DFT results

Ca2YI6 (space group P2/m) | r2SCAN+rVV10 | volumetric mass density 4.37 g/cm³ | formation energy ΔEcp relative to the most competing phases 33 meV per atom | atomization energy per atom 3.64 eV/atom | DOS at the Fermi level 0.00 per eV per atom
AuIn2SnP3 (space group P3m1) | r2SCAN+rVV10 | volumetric mass density 5.69 g/cm³ | formation energy ΔEcp relative to the most competing phases 83 meV per atom | atomization energy per atom 3.49 eV/atom
CeSeSI2 (space group C2/m) | r2SCAN+rVV10 | volumetric mass density 4.73 g/cm³ | formation energy ΔEcp relative to the most competing phases 50 meV per atom | atomization energy per atom 3.86 eV/atom
Be(OH)F (space group Pna21) | r2SCAN+rVV10 | volumetric mass density 2.36 g/cm³ | formation energy ΔEcp relative to the most competing phases -25 meV per atom | atomization energy per atom 5.00 eV/atom
potassium tetraperoxoniobate(V) (space group I-42m) | DFT-r2SCAN | volumetric mass density 3.12 g/cm³ | formation energy ΔEcp relative to the most competing phases 95 meV per atom | atomization energy per atom 4.18 eV/atom
Sr2LuPaO6 (space group P21/c) | DFT-r2SCAN | volumetric mass density 7.38 g/cm³ | formation energy ΔEcp relative to the most competing phases -31 meV per atom | atomization energy per atom 6.78 eV/atom
Rb2NaZn3P3 (space group P-62m) | rev-vdW-DF2 | volumetric mass density 3.63 g/cm³ | formation energy ΔEcp relative to the most competing phases 34 meV per atom
lead metastannate (space group Imma) | DFT-r2SCAN | volumetric mass density 9.19 g/cm³ | formation energy ΔEcp relative to the most competing phases 65 meV per atom | atomization energy per atom 4.49 eV/atom; vs measured: PbSnO3 (phase not stated): density 8.1 g/cm³
Sr2FeRuO6 (space group P-1) | r2SCAN+U | volumetric mass density 5.89 g/cm³ | formation energy ΔEcp relative to the most competing phases -60 meV per atom
Na2PtO2F2 (space group Pbam) | DFT-r2SCAN | volumetric mass density 6.18 g/cm³ | formation energy ΔEcp relative to the most competing phases 166 meV per atom | atomization energy per atom 3.96 eV/atom
cobalt sulfoantimonide (space group P213) | DFT-PBEsol | volumetric mass density 7.416 g/cm³ | average nearest-neighbor distance 2.355 Å | lattice parameter a 5.755 Å | mean distance d_avg of the 6 nearest atoms from the Co site 2.389 Å; vs measured: density 7.08 g/cm³ (ullmannite type, 298 K, high-pressure modification, X-ray density), a = 5.844 Å (ullmannite type, high-pressure modification, 298 K)
Sc2MnCo4Al (space group R-3m) | DFT-r2SCAN | volumetric mass density 6.31 g/cm³ | atomization energy per atom 4.52 eV/atom | DOS at the Fermi level 0.333 per eV per atom